Computed values

compound, symmetry, theory, result
Sc2O2Se, P-3m1, PET-OMAD-S (machine-learned potential), unit cell volume (5 atoms) 70.21 Å³
NaYbLuF6, P3, DFT (r2SCAN), unit cell volume (9 atoms) 108.7 Å³; volume per atom 12.08 Å³